Simulation summary

| compound | space group | functional | result |
|---|---|---|---|
| Pt4AuZn10 | R-3m | r²SCAN | PDOS(E_F) of platinum 5d orbitals per eV per atom of Pt 0.14; PDOS(E_F) of gold 5d orbitals per eV per atom of Au 0.046; PDOS(E_F) of zinc 3d orbitals per eV per atom of Zn 0.007 |
| Na2CrPuSe4 | P2/m | r²SCAN | volume per atom 23.9 Å³ per atom |
| FeAlW2O8 | P-1 | r2SCAN+U | E_f -2.28 eV/atom |
| NbV2Si6 | C222 | r²SCAN | σ_abs/V for a small spherical nanoparticle in water at λ = 400–700 nm 8.2 μm²/μm³; σ_abs/V for a small spherical nanoparticle in water at λ = 700–1350 nm 2.9 μm²/μm³ |